## tetragonal Ni₃Cu₆Ag₂Au₂Al₆ [I4/mmm, #139]
DFT (r2SCAN) results
bulk modulus K: 149 GPa

## orthorhombic aluminum tantalate [Pnc2, #30]
DFT (r2SCAN) results
largest component of the Pockels tensor: 4.98 pm/V
maximum n³r: 42.6 pm/V
max. EO figure of merit n³r/εr (εr parallel to the field): 2.29 pm/V